DFT results

* PbO2 (plumbic oxide) (Pnnm, orthorhombic), (001)-oriented surface, slab thickness = 8.5 Å: HSEsol+SOC theoretical lowest direct bandgap 1.040 eV
* ordered Mg0.25Cd0.75S0.5Te0.5 (Pm, monoclinic), using the MgZn3S2Te2 cell parameters: HSE06 theoretical lowest direct bandgap 1.894 eV
* C3H5N3O4 (Cc, monoclinic), P = 1.5 GPa: mBEEF theoretical lowest direct bandgap 4.024 eV
* wolframite-type ScTaO4 (P2/c), -2.4% uniaxial strain along [010]: HSE06 theoretical lowest direct bandgap 5.731 eV
* Li2CsTeBr (I4mm, tetragonal), using the CsLi2TeCl cell parameters: r²SCAN theoretical lowest direct bandgap 3.308 eV
* ordered ZrS0.5Se1.5 (Pm, monoclinic): rev-vdW-DF2 theoretical lowest direct bandgap 0.616 eV
* CS2 (carbon bisulfide) (Pa-3, cubic): AK13 theoretical lowest direct bandgap 3.897 eV
* rutile zinc(II) fluoride: HSE06@PBE theoretical lowest direct bandgap 6.099 eV [experimental value: band gap 7.0 eV]
* ordered In0.5Al0.5P0.5As0.5 (Pmc21, orthorhombic): optB88-vdW theoretical lowest direct bandgap 0.881 eV
* yttrium molybdenum nitride (YMoN3) (Ama2, orthorhombic): HSE06 theoretical lowest direct bandgap 2.328 eV, orientationally averaged effective hole mass (harmonic average) 0.820 m_0, median optical transition energy 6.114 eV
* ordered Ga0.8Al0.2P0.6As0.4 (R3m, rhombohedral), (11-20)-oriented surface, slab thickness = 5.9 Å: HSE06 theoretical lowest direct bandgap 1.169 eV
* zirconium ruthenium iodide (ZrRuI6) (P31m, trigonal): HSE06 theoretical lowest direct bandgap 2.443 eV
* ordered Sr0.25Ca0.75S (P4/mmm, tetragonal), under uniaxial strain of +1.5% in the [110] direction: HSE06 theoretical lowest direct bandgap 3.434 eV, E_strain 1.894 meV/atom, σ_uniaxial (tensile > 0) 1.620 GPa
* GaCl3 (P-1), at 3 GPa: evGW@r2SCAN theoretical lowest direct bandgap 7.206 eV
* Ca4GeTe2S3 (C2, monoclinic), under uniaxial strain of -1.6% in the [100] direction: GLLB-SC theoretical lowest direct bandgap 3.421 eV
* NaCl-type strontium monosulfide: r²SCAN theoretical lowest direct bandgap 3.384 eV [experimental value: smallest direct gap 4.83 eV (NaCl structure, 2 K, at X)]
* Bi2WO6 (bismuth tungsten oxide) (C2/m, monoclinic), under uniaxial strain of -4.5% in the [010] direction: GW (G₀W₀@r2SCAN) theoretical lowest direct bandgap 3.408 eV
* TlAuS2 (Cmcm), on the lattice of KAuS2: TASK theoretical lowest direct bandgap 1.527 eV
* ordered Cd0.25Hg0.25Zn0.5Te (R3m, rhombohedral): r²SCAN theoretical lowest direct bandgap 0.647 eV
* Mg3V2O8 (magnesium orthovanadate) (R-3m, rhombohedral), (0001)-oriented surface, slab thickness = 13.7 Å: HSE06 theoretical lowest direct bandgap 2.937 eV [experimental value: bulk Mg3V2O8 (Cmce): optical gap 3.85 eV (fundamental absorption boundary, optical absorption)]
* magnesium tin sulfide (Mg2SnS4) (Cmc21, orthorhombic): LDA theoretical lowest direct bandgap 1.168 eV [experimental value: Mg2SnS4 (orthorhombic, Pnma): band gap 2.05 eV (approximate)]
* yttrium silver telluride (YAgTe2) (P-421m, tetragonal): GW (G₀W₀@r2SCAN) theoretical lowest direct bandgap 1.629 eV
* AlSr2GeP (P21/m, monoclinic), (010)-oriented surface, slab thickness = 12.7 Å: HISS theoretical lowest direct bandgap 0.928 eV
* Ga2ZnSiN4 (Pmm2, orthorhombic): HSE06 theoretical lowest direct bandgap 2.511 eV